Simulation summary

## CdClI, F<sub>Cl</sub> defect in a sheet, on 1 of 12 sublattice sites
HISS results
calculated largest energy gap near the Fermi level: 4.324 eV
calculated occupied-unoccupied gap: 4.324 eV

## Fr2RbBiCl6 (francium rubidium bismuth chloride) [P2_1/c]
r2SCAN+rVV10 results
zz component of the Fr electric-field-gradient tensor in its principal axis system: 6.80 ×10²¹ V/m²
francium electric field gradient (EFG) asymmetry parameter: 0.92
zz component of the Rb electric-field-gradient tensor in its principal axis system: -1.08 ×10²¹ V/m²
rubidium electric field gradient (EFG) asymmetry parameter: 0.78
modulus of the rubidium nuclear quadrupole coupling e²Qq/h: 3.50 MHz
highest-frequency Rb NQR line: 1.92 MHz

## amorphous Si4O5N2, Ir on Si's site, mean over sites
HSE06 results
remark: this method missed its lab check in oxides; a learned potential made the glass; HSE06 spreads holes too much in silica
ε<sub>vert</sub>(-2→-1) − E<sub>VBM</sub>: 3.08 eV
vertical transition level (-2 → -1), depth below the conduction band minimum: 2.37 eV

## KMnHP3O10 [C2/c]
r2SCAN+U results
remark: has imaginary modes
minimum phonon frequency (negative if imaginary): -411 cm^-1
maximum phonon frequency: 1448 cm^-1
maximum longitudinal phonon frequency at the Gamma point: 1448 cm^-1

## MgMnSi2O6 [C2/c], at 600 K
r2SCAN+U results
median mean free path of heat carriers: 3.4 nm
median v<sub>g</sub> of heat-carrying phonons: 3.4 km/s
κ-weighted median phonon relaxation time: 1.1 ps

## AgTbSe<sub>2</sub> [I4<sub>1</sub>md]
r2SCAN + SOC results
remark: The undoped crystal's own electrons and holes change the coefficient by 10 μV/K or more up to 10¹⁸ per cm³ at 900 K, and the second set's often at heavier doping and lower temperature too. Those values hang on the gap, and on giving electrons and holes the same relaxation time. r2SCAN usually makes a gap too narrow. In the DFT code and without spin-orbit coupling, HSE06 gives these bands a gap of 1.43 eV
Seebeck coefficient α at 600 K without doping: -233 μV K⁻¹
Seebeck coefficient α at 900 K without doping: -69 μV K⁻¹

## Sn<sub>2</sub>In<sub>2</sub>Te<sub>5</sub> [C2/m]
r2SCAN+rVV10 results
elastic tensor component C<sub>44</sub>: 6.0 GPa
elastic tensor component C<sub>55</sub>: 17.1 GPa
elastic tensor component C<sub>66</sub>: 13.5 GPa
elastic tensor component C<sub>15</sub>: -14.7 GPa
elastic tensor component C<sub>25</sub>: -9.3 GPa
elastic tensor component C<sub>35</sub>: -11.1 GPa

## VZnO<sub>3</sub> [Pnma]
r2SCAN+U results
square root of the a-axis mean-square displacement of O at 298 K: 0.074 angstrom
u<sub>rms</sub>(O) along b at 298 K: 0.079 angstrom
square root of the c-axis mean-square displacement (MSD) of O at 298 K: 0.073 angstrom

## Pd<sub>3</sub>V [Fmmm], (001) plane strained biaxially by +1%
PBEsol results
electronic density of states near the Fermi level (within about 0.4 eV): 0.859 states/eV per atom
maximum local spin moment: 0.840 Bohr magnetons
total energy per atom referenced to zero strain: 2.158 meV atom⁻¹
average in-plane normal stress (+ tensile, − compressive): 2.554 GPa

## zircon-type DyAsO<sub>4</sub>, electrons in the conduction band
HSE06 results
600 K Seebeck coefficient when doped to 1e+18 carriers per cubic centimeter: -480 μV K⁻¹
600 K Seebeck coefficient when doped to 1e+19 carriers per cubic centimeter: -285 μV K⁻¹
600 K Seebeck coefficient when doped to 1e+20 carriers per cubic centimeter: -115 μV K⁻¹

## Sc<sub>2</sub>SrBa<sub>2</sub>O<sub>6</sub> [I4/mmm], electrons in the conduction band
HSE06 + SOC results
maximum PF/τ at room temperature: 5.8 ×10¹⁰ W/(m K² s)
maximum PF/τ at 600 K: 11 ×10¹⁰ W/(m K² s)
maximum PF/τ at 900 K: 17 ×10¹⁰ W/(m K² s)

## CH3CoNa3O7P2 [P21/m]
r2SCAN+rVV10 and HSE06 results
low-frequency dielectric constant: 5.3

## Ba<sub>6</sub>P<sub>3</sub>N [R-3]
HSE06 results
calculated energy band gap: 1.37 eV

## TlLi<sub>2</sub>PS<sub>4</sub> [I-42m]
r2SCAN results
per-atom electron population of the occupied Tl(6s) states: 1.9
Tl 6s-band center vs. VBM (occupied states): -3.81 eV
per-atom electron population of the occupied Tl(6p) states: 1.0
per-atom electron population of the occupied P(3p) states: 2.8
per-atom electron population of the occupied S(3p) states: 4.7
S 3p-band center vs. VBM (occupied states): -2.60 eV

## Pa<sub>2</sub>PoO<sub>7</sub> [R-3m]
r2SCAN results
shortest Pa–O distance: 2.09 angstrom
shortest Po–O distance: 2.32 angstrom

## GeVF<sub>5</sub> [C2/c]
r2SCAN+U results
V/N: 14.1 A^3/atom